Calculated properties

formula	space group	functional	energy above the ground-state hull [meV per atom]	atomisation energy per atom [eV/atom]	DOS(EF) [per eV per atom]	Sommerfeld constant without mass enhancement [mJ/(mol K²)]	mass density [g/cm³]
trigonal Ti2Mn4Al3	P-3m1, No. 164	r²SCAN	23	3.99	0.46	9.63	5.15
cubic La3Sc	Pm-3m, No. 221	r²SCAN	48	3.91	1.16	10.92	5.67